MgAgCl3 in P-31m by LDA (remark: doubtful: it includes the strain energy of another functional's geometry) => total-energy difference E − E_R-3 -2.04 meV atom⁻¹